| crystal | space group | system | functional | result |
|---|---|---|---|---|
| Mg<sub>4</sub>CuGa | C2/c, No. 15 | neutral Ga antisite on the Mg site (Ga<sub>Mg</sub>) (12-fold site), 24 atoms/cell | GGA-PBEsol | near-Fermi-level density of states (DOS, window half-width ≈ 0.4 eV) 0.362 states/eV per atom |
| Cs2Pr2ZrSe6 | C2/m | - | r²SCAN+rVV10 | E<sub>f</sub> -1.89 eV/atom |